| Crystal | Space group | Method | Lowest ω_opt(Γ) (< 0 if imaginary) [cm-1] |
|---|---|---|---|
| BiSCl | P2₁/m | MACE-MPA-0+D3(BJ) (machine-learned potential) | 37.29 |